Formula  Space group  Method  Remark  Result
Nb2Co2GaBi  I-42d, #122  r²SCAN + SOC  The undoped crystal's own electrons and holes change the coefficient by 10 μV/K or more up to 10¹⁹ per cm³ at 900 K, and the second set's often at heavier doping and lower temperature too. Those values hang on the gap, and on giving electrons and holes the same relaxation time. HSE06 gives these bands a gap of 1.25 eV  S (undoped, τ ∝ 1/DOS, 600 K) 205 uV/K; S (undoped, τ ∝ 1/DOS, 900 K) -86 uV/K
ScInSe2  R3m  r²SCAN + SOC  The undoped crystal's own electrons and holes change the coefficient by 10 μV/K or more up to 10¹⁹ per cm³ at 300 K, up to 10¹⁹ at 600 K and up to 10²⁰ at 900 K, and the second set's often at heavier doping and lower temperature too. Those values, of which some even have their sign reversed, hang on the gap, and on giving electrons and holes the same relaxation time. r2SCAN usually makes a gap too narrow. HSE06 gives these bands a gap of 0.36 eV  S (undoped, τ ∝ 1/DOS, 300 K) 155 uV/K; S (undoped, τ ∝ 1/DOS, 600 K) 118 uV/K; S (undoped, τ ∝ 1/DOS, 900 K) 104 uV/K
Ag2GaAlTe4  I-4  HSE06 + SOC  -  S (undoped, τ ∝ 1/DOS, 900 K) -771 uV/K
B2 IrAl  Pm-3m  r²SCAN + SOC  The undoped crystal's own electrons and holes change the coefficient by 10 μV/K or more up to 10²¹ per cm³ at 300 K, up to 10²¹ at 600 K and up to 10²¹ at 900 K, and the second set's often at heavier doping and lower temperature too. Those values, of which some even have their sign reversed, hang on the overlap, and on giving electrons and holes the same relaxation time. HSE06 gives these bands no gap  S (undoped, τ ∝ 1/DOS, 300 K) 11 uV/K; S (undoped, τ ∝ 1/DOS, 600 K) 25 uV/K; S (undoped, τ ∝ 1/DOS, 900 K) 45 uV/K